formula & space group & method & result \\
\hline
orthorhombic cadmium mercury telluride (CdHg$_{3}$Te$_{4}$) & Amm2, orthorhombic & HSE06 & unit cell volume 595.0 Å³; number of formula units Z 2; volume per atom 37.19 Å³ \\
TaSiC2 & P3m1 & PW91 & unit cell volume 99.48 Å³; number of atoms in the cell 8 \\